Simulation summary

Compound & Symmetry & System & Functional & Remark & Result & experiment \\
\hline
GaAs:Mg (N_Mg = 10^20 cm⁻³, T_growth = 400 °C, anion share = 0.65) & - & - & VASP (PBEsol with hybrid band edges) & - & log10 of the holes per cm³ 17.71; acceptor level 0.0203 eV; supersaturation 0.474 eV & - \\
ordered Cs0.5Na0.5F & No. 166 & - & PBE+D3(BJ) & doubtful & hole mass (harmonic mean over directions) 2.132 m_e & - \\
CaIn7Sn & No. 42 & - & r2SCAN, from the optical spectrum & - & plasma energy of the free electrons 5.78 eV & - \\
Li2Cd3SiAs4 & C2 & - & r2SCAN & - & energy of formation -0.4 eV/atom & - \\
PbCuScS3 & No. 63 & - & r2SCAN+rVV10 & without LO-TO splitting & top optical phonon 312 cm-1 & - \\
Tl3GaCl5 & No. 150 & - & PBE & - & density 4.82 g/cm³; cohesive energy 2.80 eV/atom & - \\
NaMgF3 & Pnma & - & LDA & - & computed band gap 6.8 eV & - \\
HfZr2MoC2N2 & Pm & 2 + 2 superlattice & r2SCAN & - & computed band gap 0.0 eV & - \\
ordered AlP0.5As0.5 & No. 156 & - & PBEsol on HSE06 bands with spin–orbit coupling & - & electron mobility at 300 K (mean over directions) 213.8 cm²/(V s); electron mobility at 300 K (in the basal plane) 269.6 cm²/(V s); electron mobility at 300 K (along c) 102.0 cm²/(V s); electron mobility at 300 K (in the strained plane, on average) 269.6 cm²/(V s); electron mobility at 300 K (normal to the strained plane) 102.0 cm²/(V s); hole mobility at 300 K (mean over directions) 237.5 cm²/(V s) & - \\
yttrium iodide & No. 148 & - & r2SCAN+rVV10 & - & density 4.62 g/cm³; energy above competing phases -213 meV/atom; cohesive energy 3.80 eV/atom & density = 4.62 g/cm³ (trigonal), cohesive energy = 3.46 eV per atom (heats of formation) \\
Na2TeBr6 & No. 162 & - & r2SCAN+rVV10 & - & density 3.97 g/cm³; energy above competing phases 59 meV/atom; cohesive energy 2.48 eV/atom & - \\
iron vanadate & No. 82 & - & r2SCAN+U & - & density 2.17 g/cm³; energy above competing phases 60 meV/atom & FeVO4 (P-1): density = 3650 kg/m³ \\
B2 YbAg & - & - & PBEsol with the coupling to phonons & - & Sommerfeld coefficient γ 5.35 mJ/(mol K²) & - \\
Ba3Al2P4 & No. 15 & - & r2SCAN+rVV10 & - & density 3.94 g/cm³; energy above competing phases 12 meV/atom; cohesive energy 4.33 eV/atom & Ba3Al2P4 (orthorhombic): density = 4.042 g/cm³ (200 K, X-ray density) \\
Na2MnF5 & No. 15 & - & r2SCAN+U & - & density 3.06 g/cm³; energy above competing phases -8 meV/atom & - \\
CuAu-ordered Ga0.5Al0.5N & - & - & PET-OMat-S (machine-learned potential) & - & volume 11 Å³/atom & - \\
Na2CuBN2 & No. 139 & - & HSE06 & - & energy of formation -0.4 eV/atom & - \\
TmIrGe2 & No. 71 & - & r2SCAN & 4f moments left out & net moment 0.0 μB/atom & - \\
Cs2RbI3 & No. 193 & - & HSEsol & - & computed least direct gap 4.79 eV; density 3.79 g/cm³ & - \\
SmZnTl & No. 194 & - & r2SCAN & - & volume 24 Å³/atom & - \\
yttrium hexaboride & No. 221 & +4.5% biaxial strain parallel to (001) & PBE & - & density of states within about 0.2 eV of the Fermi level 0.135 states/eV per atom & - \\
YCuSi & P63/mmc & - & r2SCAN, from the optical spectrum & - & plasma energy of the free electrons 2.87 eV & - \\
LiTiPtGa & No. 216 & - & HSE06 & - & computed least direct gap 2.20 eV & - \\
KCoO2 & P4/nmm & - & r2SCAN+U & - & density 3.78 g/cm³; energy above competing phases -34 meV/atom & density = 3.65 g/cm³ (tetragonal, powder, directly measured, not X-ray density) \\
RbLiCl2 & P4/nmm & - & r2SCAN+rVV10 & - & volume 25 Å³/atom & - \\
MoTe4Br & No. 2 & - & rev-vdW-DF2 & - & density 6.28 g/cm³; energy above competing phases -5 meV/atom & - \\
Ti3AlGe & No. 221 & - & PBEsol & - & lowest optical phonon at the zone centre (negative if imaginary) -123.6 cm⁻¹ & - \\
Gd6Co2Sn & No. 71 & - & PBE & - & density 8.39 g/cm³; energy above competing phases 21 meV/atom; cohesive energy 4.23 eV/atom; states at Fermi level 0.76 per eV per atom & - \\
TaSiC2 & No. 156 & - & PBEsol & - & elastic constant C13 117.8 GPa; elastic constant C33 392.4 GPa; elastic constant C44 69.39 GPa; Drude plasma energy (mean over directions) 3.875 eV; Drude plasma energy (in the basal plane) 3.776 eV; Drude plasma energy (along c) 4.064 eV & - \\
HfZr2 & P6/mmm & - & PBEsol, at 300 K with vibrations & - & volume at 300 K with vibrations by PBEsol 21.98 Å³ per atom & - \\
YGaCl & No. 164 & - & r2SCAN+rVV10 & - & computed band gap 0.0 eV & - \\
Fe2CoPt & No. 47 & - & PBEsol & - & density of states within about 0.4 eV of the Fermi level 1.080 states/eV per atom; spin polarisation near the Fermi level -39.04 %; largest spin moment on one atom 2.659 μB & - \\